Task: estimate the MACE-MPA-0 (machine-learned potential) result for Pt₂Pd₂Ge [Pm, No. 6].
Answer: volume of the conventional unit cell 81.73 Å³, number of atoms in the cell 5 and volume per atom 16.35 Å³

Task: estimate the DFT-r2SCAN result for ZnMg₁₁Y [C2/m, No. 12].
Answer: volume of the conventional unit cell (26 atoms) 585.8 Å³